compound  space group  theory  shear modulus [GPa]  Young's modulus [GPa]  Poisson ratio  density [g/cm³]  hydrostatic bulk modulus [GPa]  universal anisotropy index
Rh9Ir2Zn  P4/mmm  r²SCAN  147  374  0.27  13.8  277  0.23